tetragonal Ba₄In₂Te₂Se₅ [P4/mbm, No. 127], Nd substitutional on In, in the growth environment that most promotes this defect by r²SCAN+rVV10 with HSE06 band edges (remark: further charges may be stable) -> E_form (EF at midgap) 1.25 eV
MgSnN₂ (magnesium tin nitride) [No. 122], Mg-on-Sn antisite (MgSn), chemical potential limit: equilibrium with host decomposition phases by r²SCAN with HSE06 band edges (remark: further charges may be stable) -> E_form (EF at midgap) 3.39 eV
ordered Mg₀.₈Cd₀.₂S [No. 119], Li substituting for Cd (LiCd), growth conditions giving the lowest defect formation energy by r²SCAN with HSE06 band edges -> E_form (EF at midgap) 0.27 eV
HgIn₄P₄S [No. 160], Hg-on-In antisite (HgIn), 3a site, fractional coordinates 0, 0, 0.6, growth limit where the defect forms most readily by r²SCAN+rVV10 with HSE06 band edges -> E_form (EF at midgap) 0.86 eV
Ca₄Si₂O₇F₂ [No. 14], F-on-O antisite (FO), Wyckoff 4e, fractional coordinates (0.3, 0.54, 0.84), defect formation energy minimized over allowed chemical potentials by r²SCAN with HSE06 band edges -> E_form (EF at midgap) 0.11 eV
MgZn₂(AsO₄)₂ [No. 14], Zn-on-Mg antisite (ZnMg), growth conditions giving the lowest defect formation energy by r²SCAN with HSE06 band edges -> E_form (EF at midgap) 0.17 eV
Sr₃B₂S₆ [No. 15], B vacancy (VB), growth conditions giving the lowest defect formation energy by r²SCAN with HSE06 band edges (remark: further charges may be stable) -> E_form (EF at midgap) 1.24 eV
Cs₂SO₄ (cesium sulfate) [No. 62], K substituting for Cs (KCs), growth environment most conducive to this defect, lattice site 4c (0.01, 0.25, 0.2) by r²SCAN with HSE06 band edges -> E_form (EF at midgap) 0.21 eV
Sr6YAl(BO3)6 [R-3], Li on Sr's site, in the growth that favours it most by r²SCAN with HSE06 band edges (remark: further charges may be stable) -> E_form (EF at midgap) 0.13 eV
Be₂PN₃ [No. 36], Cu interstitial (Cuᵢ), growth conditions giving the lowest defect formation energy by r²SCAN with HSE06 band edges -> E_form (EF at midgap) 6.30 eV
AgBiCr₂O₈ [No. 82], Bi vacancy (VBi), chemical potential limit: equilibrium with host decomposition phases by r²SCAN with HSE06 band edges (remark: further charges may be stable; By its imaginary polar vibration the perfect crystal would distort at 0 K, and these numbers are for the undistorted form) -> E_form (EF at midgap) 2.36 eV
Ca₄Nb₂O₉ [No. 14], O vacancy (VO), Wyckoff 4e, fractional coordinates (0.15, 0.67, 0.6), defect formation energy minimized over allowed chemical potentials by r²SCAN with HSE06 band edges (remark: further charges may be stable; By its imaginary polar vibration the perfect crystal would distort at 0 K, and these numbers are for the undistorted form) -> E_form (EF at midgap) -1.53 eV
MgF2 [Pbcn], interstitial Li, in the growth that favours it most by r²SCAN with HSE06 band edges -> E_form (EF at midgap) -1.67 eV
K3AlP2 [P-1], O on P's site, site 2i at 0.28 0.78 0.86, in the growth that favours it most by r²SCAN+rVV10 with HSE06 band edges (remark: further charges may be stable) -> E_form (EF at midgap) 0.64 eV
CaSc₂O₄ (calcium scandate) [No. 227], Sc vacancy (VSc), growth conditions giving the lowest defect formation energy by r²SCAN with HSE06 band edges -> E_form (EF at midgap) 2.05 eV
ordered Ga₀.₈₇₅Al₀.₁₂₅Sb [No. 216], Ga-on-Al antisite (GaAl), growth conditions giving the lowest defect formation energy by r²SCAN+rVV10 with HSE06 band edges -> E_form (EF at midgap) -0.05 eV
SrLaInO₄ [No. 29], Sr vacancy (VSr), growth conditions giving the lowest defect formation energy by r²SCAN with HSE06 band edges -> E_form (EF at midgap) 1.54 eV
CdZn3Se4 [P-4m2], Al on Zn's site, site 2f at 0.5 0.5 0.26, in the growth that favours it most by r²SCAN+rVV10 with HSE06 band edges -> E_form (EF at midgap) -0.29 eV
CuMg₂GaS₄ [No. 121], H interstitial (Hᵢ), growth conditions giving the lowest defect formation energy by r²SCAN with HSE06 band edges -> E_form (EF at midgap) 2.09 eV
Sr2NF [Fd-3m], interstitial Sr, in the growth that favours it most by r²SCAN with HSE06 band edges (remark: further charges may be stable) -> E_form (EF at midgap) 4.71 eV
ordered Mg₀.₂₅Cd₀.₇₅Te [No. 38], Al substituting for Mg (AlMg), growth conditions giving the lowest defect formation energy by r²SCAN+rVV10 with HSE06 band edges -> E_form (EF at midgap) -0.05 eV
CaSiN₂ (calcium silicon nitride) [No. 61], N-on-Si antisite (NSi), growth environment most conducive to this defect, lattice site 8c (0.23, 0.52, 0.81) by r²SCAN with HSE06 band edges (remark: further charges may be stable) -> E_form (EF at midgap) 7.01 eV
CsNaTe [No. 129], Na self-interstitial (Naᵢ), growth conditions giving the lowest defect formation energy by r²SCAN+rVV10 with HSE06 band edges -> E_form (EF at midgap) 0.19 eV
PtP₂O₆ [No. 53], C substituting for O (CO), 4g (0.25, 0.35, 0.25), in the defect's most favourable growth limit by r²SCAN with HSE06 band edges (remark: further charges may be stable) -> E_form (EF at midgap) 6.12 eV
GaPoBr [P21/c], Ni on Ga's site, in the growth that favours it most by r²SCAN+rVV10 with HSE06 band edges (remark: further charges may be stable) -> E_form (EF at midgap) 1.24 eV
Te₄O₉ [No. 148], Cl substituting for O (ClO), 18f position, fractional coordinates 0.03, 0.18, 0.9, with the compound's decomposition products as reservoirs by r²SCAN+rVV10 with HSE06 band edges -> E_form (EF at midgap) 1.88 eV
BiMg₂O₂(PO₄) [No. 62], Bi-on-Mg antisite (BiMg), growth environment most conducive to this defect, lattice site 4c (0.41, 0.25, 0.8) by r²SCAN with HSE06 band edges (remark: further charges may be stable) -> E_form (EF at midgap) 0.77 eV
CdS (cadmium sulfide) [No. 186], Cd vacancy (VCd), 2b site (1/3, 2/3, 0.25), under the growth conditions most favorable for the defect by r²SCAN+rVV10 with HSE06 band edges (remark: further charges may be stable) -> E_form (EF at midgap) 2.21 eV
Ba2Bi2O7 [Imma], Sn on Bi's site, site 4d at 0.25 0.25 0.75, in equilibrium with the phases into which the crystal would decompose by r²SCAN with HSE06 band edges -> E_form (EF at midgap) 1.59 eV
CaAl2Si2-type BaCd₂As₂, O substituting for As (OAs), growth conditions giving the lowest defect formation energy by r²SCAN+rVV10 with HSE06 band edges (remark: further charges may be stable) -> E_form (EF at midgap) 1.79 eV
CaHfS₃ (calcium hafnium sulfide) [No. 62], H interstitial (Hᵢ), growth conditions giving the lowest defect formation energy by r²SCAN with HSE06 band edges -> E_form (EF at midgap) 0.96 eV
BaBiSbO₆ [No. 163], Sn substituting for Bi (SnBi), chemical potential limit: equilibrium with host decomposition phases by r²SCAN with HSE06 band edges (remark: further charges may be stable) -> E_form (EF at midgap) 1.22 eV